Calculated properties

With MACE-MPA-0 (machine-learned potential), we obtain for L10 NiZn in P4/mmm, no. 123 a unit-cell volume of 24.20 Å³ and a number of formula units Z of 1.

With PET-MAD-S 1.6 (machine-learned potential), we obtain for Al₂As₃In₂N in P3m1, no. 156 a unit-cell volume (Z = 1) of 177.6 Å³.

Calculations on K3O4Br in I4/mmm with DFT-HSE06 yield a unit-cell volume of 369.0 Å³ and a number of atoms in the cell of 16.

Calculations on Ni₇Pt₃ in Pmm2, no. 25 with DFT-r2SCAN yield a unit-cell volume of 121.8 Å³ and a number of formula units Z of 1.

Calculations on GaIn₃Sb₄ in I4̄2m, no. 121 with SOGGA11 yield a unit-cell volume of 543.8 Å³ and a number of formula units Z of 2.

With DFT-r2SCAN, we obtain for In2CoNiSb2 in R3m a unit-cell volume (hexagonal axes) of 353.8 Å³ and a number of atoms in the cell of 18.

Calculations on BiLaO₆Pt in P312, no. 149 with DFT-PBEsol yield a unit-cell volume of 130.3 Å³ and a number of atoms in the cell of 9.

With DFT-r2SCAN, we obtain for ZnGa2PbO6 in P-6m2 a unit-cell volume of 119.5 Å³ and a number of formula units Z of 1.

Calculations on AuO₄V in C2/c, no. 15 with DFT-PBE yield a unit-cell volume (24 atoms) of 427.2 Å³ and a volume per atom of 17.80 Å³.

Calculations on F₆Tl₃Y in P2₁/c, no. 14 with DFT-r2SCAN yield a unit-cell volume of 408.0 Å³ and a number of atoms in the cell of 20.

With DFT-r2SCAN, we obtain for O₆Os₂Sc in P2₁/c, no. 14 a unit-cell volume (18 atoms) of 199.1 Å³.

Calculations on Ba₂CaSrTe₄ in Cmmm, no. 65 with PBEsol+D3(BJ)-ATM yield a unit-cell volume of 583.7 Å³ and a number of atoms in the cell of 16.

Calculations on Cu₃Ga₃Se₈Sn in P4̄, no. 81 with DFT-r2SCAN yield a unit-cell volume (Z = 1) of 351.0 Å³.

With DFT-PBE, we obtain for AlGaIn₂O₆ in Cm, no. 8 a unit-cell volume (20 atoms) of 244.0 Å³.

Calculations on Sc3GaO6 in R-3 with DFT-HSE06 yield a unit-cell volume (hexagonal axes) of 680.4 Å³, a number of atoms in the cell of 60 and a volume per atom of 11.34 Å³.

With DFT-PBE, we obtain for MoN₃TaW in P3m1, no. 156 a unit-cell volume (Z = 1) of 63.16 Å³ and a volume per atom of 10.53 Å³.